ordered LiTe0.5S1.5 (P2_1/c) by r2SCAN meta-GGA => compression modulus 26 GPa